First-principles data

Task: estimate the RPA@r2SCAN result for CdGaIrRh in F-43m.
Answer: formation enthalpy -0.26 eV atom⁻¹

Q: What does PBEsol give for MnReTa2 in Pmma?
A: The formation enthalpy is -0.31 eV atom⁻¹.

Task: estimate the r²SCAN result for Ge4Ni4Y3 in Immm.
Answer: interband ε2 at 3 eV 14 and interband ε2 at 5 eV 9.6

Q: What does HISS give for a neutral Hf-on-Sn antisite in HfSn2GeO8 in Cmmm (24-atom cell)?
A: The computed maximum bandgap in the neighbourhood of the Fermi energy is 5.073 eV and the computed energy gap between occupied and unoccupied states is 5.073 eV.

Task: estimate the r²SCAN result for AcO6Rb3Sb2 in P-3m1.
Answer: r²SCAN bandgap excluding SOC 3.41 eV

Task: estimate the r²SCAN result for BaCa2Zn2 in Cmmm.
Answer: Ba-5d N(EF) per eV per Ba atom 1.19, Ca-3d N(EF) per eV per Ca atom 0.70 and Zn-3d N(EF) per eV per Zn atom 0.006

Q: What does r²SCAN give for H6MnRb3 in Fm-3m?
A: The absolute value of eQV_zz/h at the hydrogen nucleus is 0.063 MHz and the highest NQR transition frequency for H is 0.048 MHz.

Q: What does r2SCAN+rVV10 give for CeCl6Mg in C2/m?
A: The effective mass of holes in the [10−1] direction is 1.4 m_0, the effective mass of holes in the [101] direction is 3.1 m_0 and the hole effective mass along [010] is 7.1 m_0.

Task: estimate the r²SCAN result for a random alloy of Lu0.35Bi0.65VO4 in I41/a.
Answer: average Lu–O nearest-neighbor distance 2.34 Å and average Bi–O nearest-neighbor distance 2.44 Å

Task: estimate the r²SCAN result for NaGd(NH2)4 in C2/c.
Answer: minimum nitrogen–hydrogen bond distance d_min 1.02 Å, minimum gadolinium–nitrogen bond distance d_min 2.38 Å and minimum sodium–nitrogen bond distance d_min 2.50 Å

Q: What does r²SCAN give for Ga4HfTa2 in I4/mmm?
A: The Bader partial charge averaged over Hf sites is 1.48 e, the Bader partial charge averaged over Ta sites is 0.62 e and the Bader partial charge averaged over Ga sites is -0.68 e.

Task: estimate the r²SCAN result for K2Li4O6U in P-3m1.
Answer: ΔE_hull 155 meV per atom, cohesive energy per atom 4.66 eV atom⁻¹, mass density 4.14 g cm⁻³ and energy of formation including the spin-orbit interaction -2.331 eV atom⁻¹